DFT results

barium manganese trioxide in P63mc, #186 was studied in r2SCANh, where its volume of the unit cell (10 atoms) equals 135.5 Å³.